CrVO5 (Pnma) | r2SCAN+U | effective electron mass in the a direction: 2.1 m₀ | effective mass of electrons along the crystallographic b axis: 5.6 m₀ | me*[001]: 9.8 m₀